Computed values

According to r²SCAN, Ta₅Pd₂ (space group I4/mmm) has a unit cell volume of 239.9 Å³ and a number of atoms in the cell of 14.
According to r²SCAN, Pt3Au2Ga2 (space group R-3m) has a unit cell volume (hexagonal axes, 21 atoms) of 347.5 Å³.
According to PBEsol, CsFe₂P₄ (space group I4/mmm) has a unit cell volume of 245.4 Å³, a number of formula units Z of 2 and a volume per atom of 17.53 Å³.
According to r²SCAN, Li₄ScCoSn₂ (space group R3m) has a unit cell volume (hexagonal axes, 24 atoms) of 407.8 Å³.
At the MACE-MPA-0 (machine-learned potential) level, Ba₂InSbSe₅ (space group Cmc2₁) shows a unit cell volume of 1127 Å³ and a number of atoms in the cell of 36.
At the PBEsol level, CoNi₃ (space group P6₃/mmc) shows a unit cell volume (Z = 2) of 83.23 Å³.
According to MACE-MPA-0+D3(BJ) (machine-learned potential), WMo₃S₅Se₃ (space group Cm) has a unit cell volume of 448.8 Å³ and a number of formula units Z of 2.
According to r²SCAN, ZnHg3V4O14 (space group C2) has a unit cell volume of 619.3 Å³ and a number of formula units Z of 2.
At the PBE level, PtCoNi2Si8 (space group Cm) shows a unit cell volume of 334.2 Å³, a number of atoms in the cell of 24 and a volume per atom of 13.92 Å³.
At the r²SCAN level, La₃MgO (space group Pm-3m) shows a unit cell volume (5 atoms) of 134.4 Å³.
At the BEEF-vdW level, Y₄SnN₅ (space group I4/m) shows a unit cell volume of 297.8 Å³ and a number of formula units Z of 2.
At the PBEsol level, InGa₂Al₃P₆ (space group P31m) shows a unit cell volume (12 atoms) of 252.8 Å³.